First-principles data

| formula | method | remark | refractive index at 633 nm |
|---|---|---|---|
| amorphous indium gallium zinc oxide (Ga/(In+Ga+Zn) = 0.21, Zn/(In+Ga+Zn) = 0.11) | r²SCAN with HSE06's shift | a learned potential made the glass | 2.096 |
| amorphous In0.38Sn0.38Mg0.24O1.57 | r²SCAN with HSE06's shift | a learned potential made the glass | 2.019 |
| amorphous zinc indium oxide (In/(Zn+In) = 0.44) | r²SCAN with HSE06's shift | a learned potential made the glass | 2.165 |
| amorphous indium zinc oxide (Zn/(In+Zn) = 0.32) | r²SCAN with HSE06's shift | a learned potential made the glass | 2.158 |